Computed values

formula  symmetry  case  functional  result
SrMnCdP  P4/nmm, tetragonal  same cell size and shape as SrMnZnP  HSE06  electronic DOS in a window of about ±0.2 eV centered on the Fermi energy 0.337 states/eV per atom; near-EF spin polarization -40.47 %; max. atomic spin moment ms 4.309 Bohr magnetons
hexagonal MoS2(0001) on a Zn2PN3(100) substrate  -  -  r2SCAN+rVV10 with HSE06 band edges  valence band discontinuity ΔEv (positive if higher in MoS2) 0.0706 eV; conduction band discontinuity ΔEc (positive if higher in MoS2) -2.70 eV